La2Ni3InSi4 (P-4m2) | DFT (r2SCAN) | elastic constant (C11): 200 GPa | elastic constant (C12): 66.0 GPa | elastic constant (C13): 85.9 GPa | elastic constant (C33): 187 GPa | elastic constant (C44): 74.2 GPa | elastic constant (C66): 57.0 GPa
indium gallium zinc oxide (P2/m, No. 10), vacancy–silicon complex (VZn–SiGa), an ordered alloy | hybrid DFT (HSE06) (remark: the host may rearrange around Si_Ga–v_Zn(+2); a lower state of Si_Ga–v_Zn(+2) may be missing; the host may rearrange around v_Zn(+1); a lower state of v_Zn(+1) may be missing) | binding energy (positive if they attract) (Si_Ga(+1) + v_Zn(+1) → Si_Ga–v_Zn(+2)): 0.14 eV
BiGaTe (Pm, No. 6) | r2SCAN+rVV10 | bulk over shear modulus: 1.93 | longitudinal sound speed: 2.41 km/s | transverse sound speed: 1.34 km/s | mean sound speed: 1.49 km/s | Debye temperature: 136 K | minimum lattice thermal conductivity: 0.27 W/(m K)
Rb₂PuF₆ (P3̄m1, No. 164) | DFT (r2SCAN) | energy above hull: 43 meV/atom | cohesive energy: 4.64 eV/atom | density: 5.32 g/cm³ | formation energy with spin-orbit coupling: -3.533 eV/atom
Li₆Nb₂O₇ (P1̄, No. 2) | DFT (r2SCAN) | bulk over shear modulus: 1.53 | longitudinal sound speed: 7.09 km/s | transverse sound speed: 4.19 km/s | mean sound speed: 4.64 km/s | Debye temperature: 645 K | minimum lattice thermal conductivity: 1.9 W/(m K)
Ca₂MnO₃Cl (P4/nmm, No. 129) | r2SCAN+U+rVV10 shifted to the HSE06 gap | refractive index at 589 nm (across c): 2.02 | refractive index at 589 nm (along c): 1.92
CsSrP (P4/nmm, No. 129) | B3LYP | calculated smallest direct gap: 2.470 eV
BaPd₂Si (R3̄m, No. 166) | DFT (r2SCAN) | interband ε2 (0.5 eV): 8.4 | interband ε2 (0.75 eV): 9.1 | interband ε2 (1 eV): 7.4 | interband ε2 (1.25 eV): 6.2 | interband ε2 (1.5 eV): 8.3 | interband ε2 (2 eV): 10
CsLiMg₂Cl₆ (C2/c, No. 15) | r2SCAN+rVV10 | volume: 31 Å³/atom
Ca3Hf2ZrN6 (C2/m) | hybrid DFT (HSE06) | electronic permittivity: 7.30 | refractive index: 2.70 | birefringence: 0.250 | reflectance below the gap: 0.211 | electronic polarisability: 25.4 Å³ per formula unit
Rb2Sr2(CO3)3 (I213) | DFT (r2SCAN) | isochoric specific heat at 298 K: 0.516 J/(g K)
Ca₆NiAg₂ (P2₁/c, No. 14) | DFT (r2SCAN) | mean Bader charge (Ca): 1.15 e | mean Bader charge (Ni): -2.25 e | mean Bader charge (Ag): -2.33 e